{"formula": "Au₂Al₂Sn", "sg": "P6₃/mmc, no. 194", "xc": "r2SCAN", "states at the Fermi level [per eV per atom]": 0.25}
{"formula": "Y4HfN5", "sg": "I4", "xc": "r2SCAN", "states at the Fermi level [per eV per atom]": 0.14}
{"formula": "NbFeRuPt", "sg": "Pmmm", "xc": "r2SCAN", "states at the Fermi level [per eV per atom]": 0.46}
{"formula": "TiVCP", "sg": "P6̄m2, no. 187", "xc": "r2SCAN", "states at the Fermi level [per eV per atom]": 0.33}
{"formula": "YbPdGa", "sg": "Pnma, no. 62", "xc": "r2SCAN", "states at the Fermi level [per eV per atom]": 0.94}
{"formula": "CeMgNi4", "sg": "F-43m", "xc": "r2SCAN", "states at the Fermi level [per eV per atom]": 0.28}
{"formula": "ZrTiPt", "sg": "Imma", "xc": "r2SCAN", "states at the Fermi level [per eV per atom]": 0.68}
{"formula": "Sr₆Ag₃Au", "sg": "P2₁/m, no. 11", "xc": "r2SCAN", "states at the Fermi level [per eV per atom]": 0.75}
{"formula": "La₅RhGa₂", "sg": "Pbam, no. 55", "xc": "r2SCAN", "states at the Fermi level [per eV per atom]": 0.88}
{"formula": "Cu5Zn5Ga2", "sg": "R-3m", "xc": "r2SCAN", "states at the Fermi level [per eV per atom]": 0.21}
{"formula": "Rh5AuIn4", "sg": "P4/mmm", "xc": "r2SCAN", "states at the Fermi level [per eV per atom]": 0.38}
{"formula": "La₂IrPt₃Ge₄", "sg": "P4̄m2, no. 115", "xc": "r2SCAN", "states at the Fermi level [per eV per atom]": 0.58}
{"formula": "Sr2Ga2Al", "sg": "C2/m", "xc": "r2SCAN", "states at the Fermi level [per eV per atom]": 0.47}
{"formula": "Ti₂MoGe", "sg": "P4/mmm, no. 123", "xc": "r2SCAN", "states at the Fermi level [per eV per atom]": 0.41}
{"formula": "Au₁₃Si₂", "sg": "P1̄, no. 2", "xc": "r2SCAN", "states at the Fermi level [per eV per atom]": 0.33}
{"formula": "Pd₄AlSi", "sg": "Pnma, no. 62", "xc": "r2SCAN", "states at the Fermi level [per eV per atom]": 0.29}